Fe₂NbTi in P4/mmm by r2SCAN => electronic density of states at the Fermi level N(EF) 0.84 per eV per atom